DFT results

## C2 Ga2 Ta1 Ti3 in P3m1, trigonal
r²SCAN results
average net Bader charge per Ti atom: 1.51 e
average net Bader charge per Ta atom: 1.30 e
average net Bader charge per Ga atom: -0.87 e
average net Bader charge per C atom: -2.05 e

## Ba1 Cr2 K2 O8 in R-3m, rhombohedral
r²SCAN results
upper limit of the phonon spectrum: 986 cm⁻¹
highest Γ-point LO phonon wavenumber: 986 cm⁻¹
mean phonon frequency: 355 cm⁻¹
Debye temperature from the mean phonon frequency: 681 K
widest phononic band gap: 472 cm⁻¹
vibrational zero-point energy: 66.0 meV per atom

## Cr1 Nd1 O1 Se2 (001) surface in C2/m, monoclinic, NdSe-terminated, with O beneath
r²SCAN results
work function φ: 2.9 eV

## Cr1 Pd1 Ti2 in P4/mmm, tetragonal
r²SCAN results
optical dielectric constant (real part, 633 nm): 1.1
imaginary part of the relative permittivity at 633 nm: 21

## hexagonal GST147 in P-3m1, trigonal
HSE results
theoretical lowest direct bandgap: 0.555 eV

## Au1 Cu1 Mg1 Y1 in F-43m, cubic
r²SCAN results
mean atomic volume: 19 Å^3/atom

## tetragonal CuBSe2(101) deposited on orthorhombic ScAlN2(100) [wurtzite (11-20)]
r²SCAN+rVV10 results
W_sep: 1.39 J m⁻²
shortest interatomic distance across the interface: 1.85 Å
interfacial dipole: 1.89 eV

## Ga1 Ir5 Mg2 Si2 in P4/mbm, tetragonal
r²SCAN results
unscreened intraband plasma energy: 4.19 eV
lowest bare plasma energy over all polarisations: 2.83 eV
lowest plasmon excitation energy: 20.64 eV
Q_LSP (−ε′/ε″) at 633 nm: 0.11
solar-weighted absorptance of an optically thick sample: 42 %